First-principles data

GaAlBi2 (P-4m2) / PET-OMAD-S (machine-learned potential) / unit-cell volume: 127.6 Å³ / number of atoms in the cell: 4